compound  symmetry  functional  result
BaCu2Si (barium copper silicide)  Pmmn, No. 59  HSE  unit cell volume 172.2 Å³; number of formula units Z 2
Au3Ag6Sn2Bi  P3m1  r²SCAN  unit cell volume 238.3 Å³; number of formula units Z 1
La8SiTe4S3  R-3m, No. 166  r2SCAN+rVV10  unit cell volume (hexagonal axes) 1442 Å³; number of atoms in the cell 48
BePbSeS  Pmm2  LDA  unit cell volume (Z = 1) 92.63 Å³
B2 ScCu  Pm-3m  GGA-PBE  unit cell volume 34.60 Å³; number of formula units Z 1
P2S3  P2_1/c, No. 14  rev-vdW-DF2  unit cell volume 436.9 Å³; number of atoms in the cell 20
Cu2FeO5B ludwigite  -  r2SCAN+U  unit cell volume (Z = 4) 355.0 Å³
BaSrCu4O4  I-4m2  GGA-PBEsol  unit cell volume 308.0 Å³; number of formula units Z 2
Ti6AlSn intermetallic  Pmm2, No. 25  GGA-PBEsol  unit cell volume 134.4 Å³; number of formula units Z 1
Ni2BiAsP2  P21  GGA-PBEsol  unit cell volume 191.6 Å³; number of atoms in the cell 12
HfTiMo2Si4 (hafnium titanium molybdenum silicide)  C2/m, No. 12  r²SCAN  unit cell volume 244.9 Å³; number of atoms in the cell 16
K2La5In2Te6 (potassium lanthanum indium telluride)  R-3m, No. 166  r2SCAN+rVV10  unit cell volume (hexagonal axes, Z = 3) 1621 Å³; volume per atom 36.02 Å³